DFT results

[DFT (r2SCAN)] intermetallic CaAu3Sn (P4/nmm): main component Vzz of the EFG tensor at Ca = 1.00 ×10²¹ V/m², ηQ(Ca) = 0.00, magnitude of CQ(Ca) = 0.986 MHz, max. NQR freq. (Ca) = 0.211 MHz, main component Vzz of the EFG tensor at Sn = 2.40 ×10²¹ V/m², ηQ(Sn) = 0.00